Calculated properties

Crystal	Space group	System	Method	Remark	Result
ordered Hf0.5Zr0.5Si	P4/mmm, tetragonal	-	DFT (PBEsol)	-	min. optical phonon freq. at Γ (imag. as negative) 93.36 cm-1
Sc2Ag2C (scandium silver carbide)	R-3m, rhombohedral	-	DFT (r2SCAN)	-	Sc 3d PDOS at E_F (states/eV/Sc atom) 0.65; Ag 4d PDOS at E_F (states/eV/Ag atom) 0.037; C 2p PDOS at E_F (states/eV/C atom) 0.033
Be2CoBr6 (beryllium cobalt bromide)	C2/c, monoclinic	-	hybrid DFT (HSE06)	-	calculated minimum direct band gap 3.96 eV
Cs2Mn3Te4	Ibam	-	r2SCAN+rVV10	-	elastic tensor component C44 15.8 GPa; elastic tensor component C55 15.2 GPa; elastic tensor component C66 14.2 GPa
HfPdCu intermetallic	-	(110) thin film, approximately 7 Å thick, with Co on the outermost Cu sites	DFT (r2SCAN)	-	workfunction 4.4 eV
Pt3Cu2Au intermetallic	Fddd, orthorhombic	-	DFT (r2SCAN)	-	density of states at the Fermi energy 0.43 per eV per atom
MgZr3NiIr2Al2	Amm2, orthorhombic	-	DFT (r2SCAN)	-	bare intraband plasma frequency ħω_p 3.48 eV; minimum unscreened plasma energy over polarizations 2.10 eV; lowest plasmon energy 16.51 eV; solar absorptance of an opaque sample 41 %; visible light transmittance of a 10 nm film 20 %; energy width ΔE of the hyperbolic window 0.00 eV
K6Co2O7 (potassium cobalt oxide)	P21/c, monoclinic	-	r2SCAN+U	-	energy above the hull (EAH) 0.0 meV/atom; mass per unit volume 2.84 g/cm³
Zr2Cr3Ir intermetallic	Cmcm, orthorhombic	-	DFT (r2SCAN)	-	E_f -0.3 eV atom⁻¹
BiCuOS	P4/nmm	-	DFT (r2SCAN)	-	average second-order on-site IFC of Bi atoms 137 N/m; average second-order on-site IFC of Cu atoms 36 N/m; average second-order on-site IFC of O atoms 132 N/m; average second-order on-site IFC of S atoms 88 N/m
BaSrAgGe3 (barium strontium silver germanide)	Fmmm, orthorhombic	-	DFT (r2SCAN)	-	V/N 27 Å3/atom
LaMg3Ga2 intermetallic	Immm, orthorhombic	-	DFT (r2SCAN)	-	L* value 83; a* -2; b* 0.00; CIELAB chroma 2
MnCo3Ir12	P4/mmm	-	r2SCAN with spin–orbit coupling	-	μ_orb of Mn (spins ∥ c) 0.074 Bohr magnetons; m_L(Mn) with spins along the a direction 0.079 Bohr magnetons
Nb5MoNiCuB6	Cm	-	DFT (r2SCAN)	-	mass per unit volume 7.97 g/cm³; energy relative to the most stable decomposition products 54 meV/atom; cohesion energy 6.61 eV atom⁻¹; electronic DOS g(E_F) 0.34 per eV per atom
K2VBr4 (potassium vanadium bromide)	Cmmm, orthorhombic	-	r2SCAN+U+rVV10	-	number of electrons in occupied 3p states per K atom 6.0; potassium 3p band centre (filled states only, valence band top at zero) -13.30 eV; number of electrons in occupied 3d states per V atom 3.6; vanadium 3d band centre (filled states only, valence band top at zero) -0.79 eV; number of electrons in occupied 4p states per Br atom 5.6; bromine 4p band centre (filled states only, valence band top at zero) -2.70 eV
Ag2Al2TeS3	C2, monoclinic	H(i), Δμ at the growth limit of lowest defect ΔH_f	r2SCAN with HSE06 band edges	-	formation energy in the +1 charge state with the Fermi level at the valence band maximum 0.28 eV; formation energy in the 0 charge state with the Fermi level at the valence band maximum 2.26 eV; formation energy in the -1 charge state with the Fermi level at the valence band maximum 3.44 eV
Sc15C19 (scandium carbide)	P4/mnc, tetragonal	(100) surface	RPBE	-	DFT (RPBE) adsorption energy for O* -1.557 eV
Pt2Cu5Ga intermetallic	Pbam, orthorhombic	-	DFT (r2SCAN)	-	average partial charge on platinum by Bader partitioning -0.80 e; average partial charge on copper by Bader partitioning 0.19 e; average partial charge on gallium by Bader partitioning 0.67 e
NaInPaCl6	P-31c	-	r2SCAN+rVV10	-	magnitude of e²qQ/h at the In site 7.03 MHz; highest In NQR frequency 1.17 MHz; Cl-site V_zz 3.35 ×10²¹ V/m²; η_Q(Cl) 0.75; magnitude of e²qQ/h at the Cl site 6.62 MHz; highest Cl NQR frequency 3.61 MHz
La2GaAl2Si (lanthanum gallium aluminum silicide)	P-6m2, hexagonal	-	DFT (r2SCAN)	-	compression modulus 75 GPa
Na2Sb(SO4)F3	Cmce, orthorhombic	-	DFT (r2SCAN)	-	avg. Bader vol. (Na) 8.6 Å3; avg. Bader vol. (Sb) 17.8 Å3; avg. Bader vol. (S) 3.5 Å3; avg. Bader vol. (O) 15.8 Å3; avg. Bader vol. (F) 15.6 Å3
Na4TcO5 (sodium technetium oxide)	P-1, triclinic	-	DFT (r2SCAN)	-	hole effective mass m_h* at 5° from [010] 29 m_e
Ba2Pb intermetallic	Pnma, orthorhombic	hole transport	r2SCAN with spin–orbit coupling	The undoped crystal's own electrons and holes change the coefficient by 10 μV/K or more up to 10¹⁸ per cm³ at 300 K, up to 10¹⁹ at 600 K and up to 10²⁰ at 900 K, and the second set's often at heavier doping and lower temperature too. Those values, of which some even have their sign reversed, hang on the gap, and on giving electrons and holes the same relaxation time. r2SCAN usually makes a gap too narrow	S (300 K, doping 1e+18 cm⁻³) 303 μV/K; S (300 K, doping 1e+19 cm⁻³) 226 μV/K; S (300 K, doping 1e+20 cm⁻³) 92 μV/K; S (300 K, doping 1e+21 cm⁻³) 42 μV/K
Ba3TlBr (barium thallium bromide)	P21/m, monoclinic	-	hybrid DFT (HSE06)	-	calculated band gap 0.0 eV